Calculated properties

[r2SCAN] LiTlZnF4 (P21/m): calculated bandgap energy = 4.4 eV
[r2SCAN] Cu3Ni3Li2 (R-3m), 1:1 superlattice: calculated bandgap energy = 0.0 eV
[r2SCAN] Ca2AgZn16 (R3m): calculated bandgap energy = 0.0 eV
[r2SCAN50] Ba2SiO4 (P21/m): calculated bandgap energy = 9.1 eV